rhombohedral NaMg4As3 (0001) surface in R-3m / r2SCAN meta-GGA / specific surface energy: 0.39 J/m²
rhombohedral Hf3TaC2N2 (01-15) surface in R-3m / r2SCAN meta-GGA / specific surface energy: 2.15 J/m²
rhombohedral Ga3Al4SbAs6 (14-50) surface in R3 / r2SCAN meta-GGA / specific surface energy: 0.76 J/m²
tetragonal ScGa3Al2 (111) surface in P-4m2 / r2SCAN meta-GGA / specific surface energy: 0.88 J/m²
α-LiMgP (110) surface / r²SCAN+rVV10 / specific surface energy: 0.95 J/m²
monoclinic KBa7V4O16TeI (010) surface in Cm / r2SCAN meta-GGA / specific surface energy: 0.47 J/m²
tetragonal LiFe4N4 (100) surface in I4/m / r2SCAN meta-GGA / specific surface energy: 1.32 J/m²
Mo3B2 in P4/mbm, (201) surface / r2SCAN meta-GGA / specific surface energy: 2.82 J/m²
cubic Ca3AuN (211) surface in Pm-3m / r2SCAN meta-GGA / specific surface energy: 0.84 J/m²
tetragonal Mg4Pt3Au (100) surface in P4/mmm, a half-occupied layer of Mg termination above Pt3Au / r2SCAN meta-GGA / specific surface energy: 1.70 J/m²
tetragonal IrPtNi2Al4 (100) surface in I4mm, film thickness 8.1 Å / HSE06 hybrid DFT (remark: doubtful: it includes the strain energy of another functional's geometry) / specific surface energy: 1.67 J/m²
Nb2VC2 in R3m, (0001) surface / r2SCAN meta-GGA / specific surface energy: 2.30 J/m²